Simulation summary

HSE06 with spin-orbit coupling where it matters, averaged at 300 K, over all directions gives Ho2CuGe4O12 in P-1, triclinic (remark: without spin-orbit coupling) a direction-averaged hole mass from HSE06 of 2.35 m₀.